Simulation summary

* Hf2ZrNi4Sb4 (space group I-42m), electrons: r2SCAN+SOC (remark: The undoped crystal's own electrons and holes change the coefficient by 10 μV/K or more up to 10¹⁸ per cm³ at 600 K and up to 10¹⁹ at 900 K, and the second set's often at heavier doping and lower temperature too. Those values hang on the gap, and on giving electrons and holes the same relaxation time. HSE06 gives these bands a gap of 0.87 eV) highest power factor normalised by the relaxation time at 300 K 14 ×10¹⁰ W/(m K² s), highest power factor normalised by the relaxation time at 600 K 44 ×10¹⁰ W/(m K² s), highest power factor normalised by the relaxation time at 900 K 77 ×10¹⁰ W/(m K² s)